We ran SevenNet-l3i5+D3(BJ) (machine-learned potential) on C4H10O (space group No. 1) and found that its cell volume V (Z = 2) is 227.0 Å³ and its volume per atom is 7.567 Å³.

We ran r2SCAN on intermetallic W3MoOs4 (space group No. 187) and found that its cell volume V is 119.2 Å³ and its number of atoms in the cell is 8.

When PbSiO3 (space group No. 57) is calculated with r2SCAN+rVV10, the cell volume V (Z = 4) is 265.2 Å³.

We ran PBEsol on HgMn3STe3 (space group No. 156) and found that its cell volume V (8 atoms) is 229.6 Å³ and its volume per atom is 28.70 Å³.

When NiMnFeCa4C5 (space group No. 8) is calculated with r2SCAN (remark: doubtful), the cell volume V (Z = 2) is 392.4 Å³.

When B1 TaC is calculated with MACE-MPA-0 (a learned potential that was trained on PBE), at its own relaxed structure and not DFT's, the cell volume V is 89.28 Å³ and the number of atoms in the cell is 8.

When ScB7N8 (space group No. 35) is calculated with rev-vdW-DF2, the cell volume V (32 atoms) is 287.6 Å³.

When intermetallic Mg5Gd (space group No. 10) is calculated with MACE-MPA-0 (machine-learned potential), the cell volume V is 149.5 Å³ and the number of atoms in the cell is 6.

When Mo (space group No. 225) is calculated with PBE+SOC, the cell volume V (4 atoms) is 64.47 Å³.

When LaSb2O4I (space group No. 123) is calculated with r2SCAN, the cell volume V is 147.8 Å³ and the number of formula units Z is 1.

We ran PBEsol on CoPtAs (cobalt platinum arsenide) (space group No. 129) and found that its cell volume V (6 atoms) is 81.30 Å³.

We ran MS-B86bl on intermetallic MnCo2Pb (space group No. 225) and found that its cell volume V (16 atoms) is 223.7 Å³.